Q: What does PET-MAD-S 1.6 (machine-learned potential) give for B3N2P (C222, no. 21) (at a pressure of 6 GPa)?
A: The mean lattice thermal conductivity at 300 K is 77.45 W/(m K) and the mean lattice thermal conductivity at 300 K with a single isotope of each element is 81.18 W/(m K).

Task: estimate the DFT (r2SCAN) result for Mg3ZnO4 (Imm2, no. 44) (at a pressure of 12 GPa).
Answer: mean lattice thermal conductivity at 300 K 37.41 W/(m K) and mean lattice thermal conductivity at 300 K with a single isotope of each element 39.19 W/(m K)

Task: estimate the PET-OMat-S (machine-learned potential) result for Cd2SeS (P-4m2) (3 + 3 superlattice) (remark: doubtful: the k-mesh, or the interpolation on it, may be too coarse).
Answer: mean lattice thermal conductivity at 300 K 8.009 W/(m K), lattice thermal conductivity along the c axis at 300 K 7.481 W/(m K) and mean lattice thermal conductivity at 300 K with a single isotope of each element 8.220 W/(m K)

Task: estimate the PET-MAD-S 1.6 (machine-learned potential) result for Ga3AlN4 (R-3m, no. 166).
Answer: mean lattice thermal conductivity at 300 K 9.666 W/(m K), lattice thermal conductivity across the c axis at 300 K 10.40 W/(m K), lattice thermal conductivity along the c axis at 300 K 8.196 W/(m K) and mean lattice thermal conductivity at 300 K with a single isotope of each element 9.709 W/(m K)